Simulation summary

formula  symmetry  functional  result
PtCo₃Ge₂Si₂  #38  PBE  cell volume 207.2 Å³; number of atoms in the cell 16
MgCu₃O₄  #215  CHGNet 0.3.0 (machine-learned potential)  volume of the unit cell (Z = 1) 94.80 Å³; volume per atom 11.85 Å³